{"formula": "orthorhombic Fe1 Mn3 Ni1 Si5", "sg": "P212121", "xc": "DFT-r2SCAN", "unit cell volume [Å³]": 456.0, "number of atoms in the cell": 40}
{"formula": "LaSi2TaO8", "sg": "I-4m2", "xc": "DFT-PBEsol", "unit cell volume (24 atoms) [Å³]": 281.8, "volume per atom [Å³]": 11.74}
{"formula": "hexagonal Ge1 Mo1", "sg": "P6/mmm", "xc": "AM05", "unit cell volume [Å³]": 106.1, "number of atoms in the cell": 6, "volume per atom [Å³]": 17.68}
{"formula": "SbGa4As5", "sg": "R3m", "xc": "DFT-PBEsol", "unit cell volume (hexagonal axes) [Å³]": 735.4, "number of formula units Z": 3}
{"formula": "BaCu14O8", "sg": "P3121", "xc": "r2SCANh", "unit cell volume [Å³]": 963.9, "number of formula units Z": 3}
{"formula": "trigonal Ir23 La6 Nd4", "sg": "P-3m1", "xc": "DFT-r2SCAN", "unit cell volume [Å³]": 1234, "number of formula units Z": 2}
{"formula": "trigonal Al1 Ga3 N4", "sg": "P3m1", "xc": "DFT-PBE", "unit cell volume [Å³]": 91.84, "number of formula units Z": 1}
{"formula": "tetragonal Cl5 Cs9 Mn2 Te4", "sg": "I4/mmm", "xc": "r2SCAN+rVV10", "unit cell volume (40 atoms) [Å³]": 1740}
{"formula": "trigonal Ag5 F6 Li1", "sg": "P-3m1", "xc": "DFT-PBE", "unit cell volume (12 atoms) [Å³]": 166.8}
{"formula": "rhombohedral Bi1 Li2 Nb1 O6", "sg": "R3", "xc": "PET-OMat-S (machine-learned potential)", "unit cell volume (hexagonal axes, Z = 3) [Å³]": 347.1, "volume per atom [Å³]": 11.57}
{"formula": "trigonal Al3 Ga2 N8 Sc3", "sg": "P3m1", "xc": "DFT-PBE", "unit cell volume [Å³]": 198.1, "number of formula units Z": 1}
{"formula": "hexagonal Al3 Pt2 Y1", "sg": "P6/mmm", "xc": "DFT (LDA)", "unit cell volume [Å³]": 101.4, "number of formula units Z": 1}
{"formula": "hexagonal In1 Sn2 Ti6", "sg": "P-62m", "xc": "OFR2", "unit cell volume (9 atoms) [Å³]": 167.9}
{"formula": "CaCuPt2O6", "sg": "Cmmm", "xc": "DFT-r2SCAN", "unit cell volume (Z = 2) [Å³]": 231.0, "volume per atom [Å³]": 11.55}
{"formula": "orthorhombic In3 N2 Sb1", "sg": "Imm2", "xc": "MACE-MPA-0 (machine-learned potential)", "unit cell volume (Z = 2) [Å³]": 247.3}
{"formula": "tetragonal ordered Hf0.5Ti0.5Se2", "sg": "P-4m2", "xc": "DFT-PBE", "unit cell volume (6 atoms) [Å³]": 136.6}
{"formula": "rhombohedral Bi1 Na6 P1", "sg": "R-3m", "xc": "PBE+D3(BJ)", "unit cell volume (hexagonal axes) [Å³]": 558.5, "number of formula units Z": 3}
{"formula": "tetragonal Ge1 Mg1 P4 Si2", "sg": "I-4", "xc": "PET-OMat-S (machine-learned potential)", "unit cell volume [Å³]": 335.3, "number of atoms in the cell": 16}
{"formula": "tetragonal Mn3 Ta5", "sg": "P4/mmm", "xc": "revTPSS", "unit cell volume (8 atoms) [Å³]": 119.2, "volume per atom [Å³]": 14.90}
{"formula": "trigonal Cu3 Ge10 Ni9 Si2", "sg": "P3", "xc": "r2SCAN+rVV10", "unit cell volume (Z = 1) [Å³]": 307.9}
{"formula": "triclinic N4 Sr2 Ti1 Zn2", "sg": "P-1", "xc": "DFT-r2SCAN", "unit cell volume [Å³]": 268.0, "number of atoms in the cell": 18}
{"formula": "LiAuF4", "sg": "C2/m", "xc": "DFT-r2SCAN", "unit cell volume [Å³]": 155.5, "number of atoms in the cell": 12}
{"formula": "tetragonal Cu1 Pt1 Zr4", "sg": "I422", "xc": "MACE-MPA-0 (machine-learned potential)", "unit cell volume [Å³]": 241.0, "number of atoms in the cell": 12}
{"formula": "monoclinic O5 Si1 Sn1 Zn1", "sg": "P21/c", "xc": "r2SCAN+rVV10", "unit cell volume [Å³]": 394.2, "number of atoms in the cell": 32}